* cubic magnesium zinc oxide (Mg$_{3}$ZnO$_{4}$) (#221): DFT-PBE volume of the unit cell 78.00 Å³, number of formula units Z 1
* hexagonal molybdenum gold carbide (Mo$_{2}$AuC) (#194): DFT-PBEsol volume of the unit cell (8 atoms) 109.4 Å³, volume per atom 13.67 Å³
* rhombohedral potassium gallium tantalum chloride (K$_{4}$GaTaCl$_{12}$) (#166): PET-MAD-S 1.6 (machine-learned potential) volume of the unit cell (hexagonal axes, Z = 3) 1495 Å³
* Si3Ge (P-4m2): Tersoff (force field) volume of the unit cell 82.56 Å³, number of atoms in the cell 4, volume per atom 20.64 Å³
* orthorhombic Pt$_{3}$Mg intermetallic (#65): r2SCAN+SOC volume of the unit cell 121.8 Å³, number of atoms in the cell 8
* hexagonal GaInO$_{3}$: revPBE volume of the unit cell 122.0 Å³, number of formula units Z 2, volume per atom 12.20 Å³
* orthorhombic MgDyCr intermetallic (#62): DFT-PBE volume of the unit cell (Z = 4) 279.1 Å³, volume per atom 23.26 Å³
* Ta2C (P-31m): PET-OMat-S (machine-learned potential) volume of the unit cell (Z = 3) 125.8 Å³, volume per atom 13.98 Å³
* rhombohedral Ca$_{2}$SeTe (#160): DFT-r2SCAN volume of the unit cell (hexagonal axes) 476.4 Å³, number of formula units Z 3
* trigonal silver scandium zirconium sulfide (Ag$_{2}$Sc$_{2}$ZrS$_{6}$) (#162): DFT-r2SCAN volume of the unit cell 226.9 Å³, number of atoms in the cell 11
* orthorhombic TiAuAlGa intermetallic (#47): DFT-r2SCAN volume of the unit cell (Z = 1) 63.06 Å³
* cubic NbCoNiAl intermetallic (#216): SevenNet-l3i5 (machine-learned potential) volume of the unit cell (16 atoms) 212.4 Å³